Calculated properties

We ran MACE-MPA-0 (machine-learned potential) on a Ge_Si center (site 2 of 2) in CaPd3Si2 [Imm2] (1 in 12) and found that its substitution energy is 0.3 eV.
When Y3ScC2Se2 [P3m1] is calculated with r2SCAN shifted to the HSE06 gap, the computed onset above band gap is 0.65 eV, the onset of direct absorption at 10 per μm is 1.32 eV, the direct absorption at 589 nm is 19 per μm and the efficiency of an ideal solar cell 0.5 μm thick by direct absorption is 6.9 %.